Compound & Symmetry & Method & Result \\
\hline
Rh$_2$Co$_3$Ni & C2/m, #12 & DFT (PBEsol) & cell volume V (Z = 2) 139.7 Å³; volume per atom 11.64 Å³ \\
Cr2TiNbN4 & Cm & r2SCAN meta-GGA & cell volume V (16 atoms) 153.0 Å³ \\
LaYAl2O6 & P4/mmm & DFT (PBE) & cell volume V 106.5 Å³; number of atoms in the cell 10 \\
CeAlBO5 & C2/c & r2SCAN meta-GGA & cell volume V 315.2 Å³; number of formula units Z 4 \\
Ra$_2$CuO$_2$Cl & R$\bar{3}$m, #166 & r2SCAN+U+rVV10 & cell volume V (hexagonal axes) 480.6 Å³; number of formula units Z 3 \\
Ta$_5$Cu & Cmmm, #65 & optB88-vdW & cell volume V 208.0 Å³; number of atoms in the cell 12 \\
MgZnCl$_4$ & I$\bar{4}$, #82 & rev-vdW-DF2 & cell volume V 311.2 Å³; number of atoms in the cell 12 \\
Zn$_5$CdS$_2$SeTe$_3$ & Cm, #8 & OFR2 & cell volume V 594.9 Å³; number of formula units Z 2; volume per atom 24.79 Å³ \\
beta-Si3N4 & P63/m & non-SCC DFTB (tight binding) & cell volume V 146.5 Å³; number of formula units Z 2 \\
Ba2HfZrP4 & P4mm & DFT (PBEsol) & cell volume V 220.4 Å³; number of atoms in the cell 8 \\
Ca$_2$TiSnO$_6$ & Pmm2, #25 & DFT (PBEsol) & cell volume V (10 atoms) 128.0 Å³ \\
CrNbO$_4$ & P2/c, #13 & r2SCAN+U & cell volume V 128.0 Å³; number of formula units Z 2; volume per atom 10.67 Å³ \\
K$_2$Mo$_2$O$_7$ & P$\bar{1}$, #2 & r2SCAN+D4 & cell volume V (Z = 2) 345.4 Å³; volume per atom 15.70 Å³ \\
Hf6AgAs2 & P-62m & r2SCAN meta-GGA & cell volume V 177.0 Å³; number of formula units Z 1 \\
ZrSi & Pnma, #62 & DFT (PBEsol) & cell volume V 276.2 Å³; number of atoms in the cell 16 \\
Gd$_2$CI & P6$_3$/mmc, #194 & r2SCAN meta-GGA & cell volume V 188.7 Å³; number of formula units Z 2 \\